Computed values

| crystal | symmetry | functional | remark | total spin moment [μB/formula unit] |
|---|---|---|---|---|
| NaTiSe$_{2}$ | C2/c | PBEsol | doubtful: it relaxed to a cell whose proportions differ from the given one's by over 8%; another spin order may be lower | 1.0 |
| YFe6Sn4Ge2 | P6/mmm | r2SCAN | - | 0.00 |